Calculated properties

r²SCAN with HSE06 band edges run on ULi4O5 in I4/m, Co at the U position (Co(U)) finished: charge-state transition level (-2/-1) referenced to the VBM = 1.89 eV, charge-state transition level (-2/-1) under the CBM = 2.14 eV, charge-state transition level (-3/-2) referenced to the VBM = 2.93 eV, charge-state transition level (-3/-2) under the CBM = 1.10 eV
r²SCAN with HSE06 band edges run on HP3-silicon disulfide, N at the S position (N(S)) finished: charge-state transition level (-1/0) referenced to the VBM = 1.06 eV, charge-state transition level (-1/0) under the CBM = 3.14 eV